Simulation summary

compound  space group  functional  volume of the conventional unit cell [Å³]  number of atoms in the cell
N4NaTa3  P6_3/mmc  r2SCAN meta-GGA  179.7  16